{"compound": "ScSbO4", "space_group": "Cmmm, #65", "system": "at 600 K", "method": "DFT-r2SCAN", "lattice thermal conductivity κL [W/mK]": 15, "κL (isotopically pure) [W/mK]": 15, "phonon thermal conductivity κph in grains of size 100 nm [W/mK]": 11, "thermal diffusivity of the lattice [mm²/s]": 4.8, "volumetric heat capacity at constant volume [MJ/(m³ K)]": 3.20, "heat-capacity-weighted anharmonic linewidth-to-frequency ratio in percent": 2.2}
{"compound": "PtBa5Se4", "space_group": "I4/mmm, #139", "system": "at 600 K", "method": "r2SCAN+rVV10", "lattice thermal conductivity along the a axis [W/mK]": 2.2, "b-direction phonon thermal conductivity kph [W/mK]": 2.2, "lattice part of the thermal conductivity along c [W/mK]": 1.1}
{"compound": "ScLaS3", "space_group": "Pnma, #62", "system": "at 300 K", "method": "DFT-r2SCAN", "lattice thermal conductivity κL [W/mK]": 2.4, "κL (isotopically pure) [W/mK]": 2.5, "phonon thermal conductivity κph in grains of size 100 nm [W/mK]": 1.8, "thermal diffusivity of the lattice [mm²/s]": 1.5, "volumetric heat capacity at constant volume [MJ/(m³ K)]": 1.66, "heat-capacity-weighted anharmonic linewidth-to-frequency ratio in percent": 2.1}
{"compound": "CrNiF6", "space_group": "R-3, #148", "system": "at 600 K", "method": "r2SCAN+U", "lattice thermal conductivity κL [W/mK]": 3.8, "κL (isotopically pure) [W/mK]": 3.8, "phonon thermal conductivity κph in grains of size 100 nm [W/mK]": 3.3, "thermal diffusivity of the lattice [mm²/s]": 1.1, "volumetric heat capacity at constant volume [MJ/(m³ K)]": 3.34, "heat-capacity-weighted anharmonic linewidth-to-frequency ratio in percent": 5.4}